DFT results

With MACE-MPA-0 (machine-learned potential), we obtain for Ba3SrO4 (Amm2) a volume of the unit cell of 437.2 Å³ and a number of formula units Z of 2. Calculations on KHCl2 (I4/mcm) with DFT (LDA) yield a volume of the unit cell of 333.3 Å³ and a number of atoms in the cell of 16. With DFT-r2SCAN, we obtain for Ru2Co2Ni3 (Cmmm) a volume of the unit cell of 165.7 Å³, a number of formula units Z of 2 and a volume per atom of 11.84 Å³. With HSE06+D3, we obtain for RbAgCdTe2 (Cccm) a volume of the unit cell of 602.6 Å³ and a number of formula units Z of 4. With DFT-PBE, we obtain for InP (P4/nmm) a volume of the unit cell (Z = 2) of 92.23 Å³. With revPBE+D3, we obtain for MgZnO2 (R3m) a volume of the unit cell (hexagonal axes) of 148.8 Å³, a number of formula units Z of 3 and a volume per atom of 12.40 Å³. With optB88-vdW, we obtain for Rb3CsAg2Bi2 (Pm) a volume of the unit cell of 320.2 Å³ and a number of formula units Z of 1. Calculations on KSbTe2 (R3m) with HSE03 yield a volume of the unit cell (hexagonal axes) of 430.4 Å³, a number of atoms in the cell of 12 and a volume per atom of 35.86 Å³. Calculations on MgZnSn2As4 (Pc) with DFT-r2SCAN yield a volume of the unit cell of 423.6 Å³ and a number of formula units Z of 2. Calculations on C9H17B9FeO2 (P-1) with r²SCAN+rVV10 yield a volume of the unit cell (Z = 2) of 699.2 Å³. With r²SCAN+U, we obtain for Rb2ScCrF6 (I4/mmm) a volume of the unit cell of 341.4 Å³ and a number of atoms in the cell of 20. Calculations on heterogenite-3R (HCoO2) with r²SCAN+rVV10 yield a volume of the unit cell (hexagonal axes) of 90.11 Å³, a number of formula units Z of 3 and a volume per atom of 7.509 Å³. Calculations on Be3Hg2ZnTe6 (P3m1) with PET-MAD-S 1.6 (machine-learned potential) yield a volume of the unit cell of 332.7 Å³, a number of formula units Z of 1 and a volume per atom of 27.72 Å³. Calculations on Pb2HgSe2Te (P-3m1) with DFT-PBEsol yield a volume of the unit cell (6 atoms) of 167.5 Å³. With DFT-PBEsol, we obtain for CsRbPt3S4 (Fmm2) a volume of the unit cell of 924.1 Å³ and a number of formula units Z of 4. With r²SCAN+rVV10, we obtain for KBa6SrBi3Te3 (R3) a volume of the unit cell (hexagonal axes, Z = 3) of 1714 Å³. Calculations on Ca15Sn16TeO48 (P1) with B3LYP yield a volume of the unit cell (Z = 1) of 1108 Å³. With r²SCAN+rVV10, we obtain for AgSb2Se3Br (C2/m) a volume of the unit cell (Z = 4) of 786.5 Å³. Calculations on ZrTi2C3 (Immm) with DFT-PBEsol yield a volume of the unit cell of 130.8 Å³, a number of atoms in the cell of 12 and a volume per atom of 10.90 Å³. Calculations on Lu6Co30P19 (P-6) with DFT-r2SCAN yield a volume of the unit cell (Z = 1) of 644.1 Å³. With r²SCAN+rVV10, we obtain for Ag2U3S8 (C2/m) a volume of the unit cell (Z = 2) of 637.3 Å³. With DFT-r2SCAN, we obtain for Tl3AsSe3 (R3m) a volume of the unit cell (hexagonal axes, Z = 3) of 632.4 Å³ and a volume per atom of 30.12 Å³. With DFT-PBE, we obtain for TiNi2Zn2 (I4/mmm) a volume of the unit cell (10 atoms) of 131.8 Å³. Calculations on AuPd (P3m1) with MACE-MPA-0 (machine-learned potential) yield a volume of the unit cell (4 atoms) of 67.38 Å³.